PBEsol+U run on HgMnBr2 (C2/m, #12) finished: largest spin moment on one atom = 4.714 μB